Simulation summary

crystal  symmetry  method  result
3C-SiC  F-43m  WC  volume of the conventional unit cell 84.01 Å³; number of atoms in the cell 8; volume per atom 10.50 Å³
Ti3Bi  Cmcm, orthorhombic  r²SCAN  unit cell volume 299.2 Å³; number of atoms in the cell 16